Within r²SCAN, FrPb2Ta3O10 (Amm2) is found to have a total magnetic moment of 0.00 μB per formula unit. Within PBE, LaScRu$_2$O$_6$ (R3) (remark: another spin order may be lower) is found to have a total magnetic moment per formula unit of 2.00 μB. Within rev-vdW-DF2, cobalt dicyanamide (P4$_2$/mnm) (remark: another spin order may be lower) is found to have a magnetic moment of 1.00 μB per formula unit. BaRuTeO$_6$ (P312) was studied in PBEsol (remark: other calculations of this phase find no net moment), where its total spin moment equals 2.00 μB/formula unit.